Simulation summary

Ag3InTiTe4 [P-43m, cubic] by r2SCAN+rVV10 → formation energy -0.3 eV/atom
MgB4O7 [Cmcm, orthorhombic] by r2SCAN shifted to the HSE06 gap → onset of direct absorption at 1 per μm 9.56 eV, calculated onset above band gap 0.62 eV, onset of direct absorption at 10 per μm 10.05 eV, direct absorption at 589 nm 0.00 per μm, efficiency of an ideal solar cell 0.5 μm thick by direct absorption 0.0 %
YMn12C6 [R-3m, rhombohedral] by DFT (r2SCAN) → field gradient Vzz (Y) -8.17 ×10²¹ V/m², field gradient's asymmetry (Y) 0.00, field gradient Vzz (C) 1.31 ×10²¹ V/m², field gradient's asymmetry (C) 0.69
Bi3V16O32 [P1] by r2SCAN+U → volume 11 Å³/atom
BiZnO3 [R3, rhombohedral], oxygen vacancy, site 9b at 0.01 0.31 0.88, in equilibrium with the phases into which the crystal would decompose by r2SCAN with HSE06 band edges (remark: further charges may be stable) → formation energy with Fermi level in mid gap 0.87 eV
La3AgZn3 [Imm2, orthorhombic] by DFT (r2SCAN) → plasma frequency 3.08 eV, rms Fermi velocity 3.24 ×10⁵ m/s, resistivity times mean free path 18.0 ×10⁻¹⁶ Ω m², lowest plasma frequency 2.45 eV, highest plasma frequency 3.45 eV, resistivity times mean free path along best axis 13.7 ×10⁻¹⁶ Ω m²
Cs2Ag2UTe4 [C2/m, monoclinic] by r2SCAN+rVV10 → energy above hull 8 meV/atom, cohesive energy 3.59 eV/atom, density 6.52 g/cm³, formation energy with spin-orbit coupling -0.923 eV/atom
BaYMn4P4 [P4/mmm, tetragonal], at 3 GPa by PBEsol+DMFT → largest lasting moment of a d shell in the paramagnet 1.741 μB, largest instantaneous moment of a d shell 2.489 μB
NASICON-type NaSn2(PO4)3 [R-3, rhombohedral] by DFT (r2SCAN) → elastic constant (C11) 114 GPa, elastic constant (C12) -0.2 GPa, elastic constant (C13) 59.8 GPa, elastic constant (C33) 135 GPa, elastic constant (C44) 59.8 GPa, elastic constant (C14) -7.4 GPa
NH4Al(BH4)4 [Fddd, orthorhombic] by r2SCAN+rVV10 shifted to the HSE06 gap → refractive index at 589 nm (along a) 1.59, refractive index at 589 nm (along b) 1.56, refractive index at 589 nm (along c) 1.60
AgSnSe2 [R-3m, rhombohedral] by DFT (r2SCAN) → unscreened plasma energy of free electrons 4.80 eV, least unscreened plasma energy over polarisations 4.46 eV, lowest plasmon 1.13 eV, interband onset 1.12 eV, width of clear window above plasmon 0.00 eV, sunlight absorbed by an opaque piece 54 %
Rb2Se2(11-20) slab [P-62m, hexagonal], outermost layer Rb, subsurface 2 Rb and 6 Se, from the bulk band edges by hybrid DFT (HSE06) → surface ionization energy 3.2 eV